compound, space group, case, theory, remark, result
Zr2SiAsTe2, P-4m2, +2.25% biaxial strain in the (001) plane, rVV10, -, "density of states within about 0.2 eV of the Fermi level 0.261 states/eV per atom; energy relative to the unstrained cell 10.88 meV/atom; mean in-plane stress, positive in tension 3.135 GPa"
Ta₂Mo₂CN, "Imm2, no. 44", -, DFT (r2SCAN), -, "density of states within about 0.2 eV of the Fermi level 0.425 states/eV per atom; Drude plasma energy (mean over directions) 4.316 eV; resistivity times mean free path, ρλ (mean over directions) 12.31 10⁻¹⁶ Ω m²"
Sc₄SnN₂Se, "P6̄m2, no. 187", on the lattice of Sc4SnC2Se, DFT (r2SCAN), -, density of states within about 0.2 eV of the Fermi level 0.384 states/eV per atom
In₂Sn₅, "R3̄m, no. 166", -, MS-PBEl, doubtful, density of states within about 0.2 eV of the Fermi level 0.431 states/eV per atom
ZrTaSTe₃, "P3m1, no. 156", "+3% biaxial strain in the (0001) plane, other dimensions held", r2SCAN+rVV10, -, density of states within about 0.2 eV of the Fermi level 0.644 states/eV per atom
Ti₂GaN, "R3̄m, no. 166", +2.25% shear strain between [1-100] and [0001], r2SCAN+rVV10, -, density of states within about 0.2 eV of the Fermi level 0.399 states/eV per atom; mean Fermi velocity 3.604 10⁵ m/s; energy relative to the unstrained cell 2.182 meV/atom; shear stress 2.470 GPa
CoTi₂S₄, "C2/m, no. 12", at 2 GPa, DFT (r2SCAN), -, density of states within about 0.2 eV of the Fermi level 0.544 states/eV per atom
CaCuGe, "P6̄m2, no. 187", on the lattice of SrCuGe, DFT (r2SCAN), -, "density of states within about 0.2 eV of the Fermi level 0.486 states/eV per atom; mean Fermi velocity 6.109 10⁵ m/s; Drude plasma energy (mean over directions) 5.024 eV; Drude plasma energy (in the basal plane) 5.835 eV; Drude plasma energy (along c) 2.760 eV; resistivity times mean free path, ρλ (mean over directions) 14.46 10⁻¹⁶ Ω m²"
HfZr₂Pt₃Ga₃, "Amm2, no. 38", -, DFT-LDA, -, density of states within about 0.2 eV of the Fermi level 0.264 states/eV per atom
Li₂CdGe, "Fm3̄m, no. 225", -, r2SCAN+rVV10, -, density of states within about 0.2 eV of the Fermi level 0.321 states/eV per atom; mean Fermi velocity 8.619 10⁵ m/s
Pt₂AgGa, "P4/mmm, no. 123", -, DFT (r2SCAN), -, density of states within about 0.2 eV of the Fermi level 0.219 states/eV per atom; mean Fermi velocity 10.97 10⁵ m/s; shear modulus (Hill average) 54.76 GPa; Young's modulus (Hill average) 148.9 GPa; elastic constant C11 275.6 GPa; elastic constant C12 114.2 GPa
TiNi4Au, F-43m, at 2.5 GPa, WC, -, density of states within about 0.2 eV of the Fermi level 0.650 states/eV per atom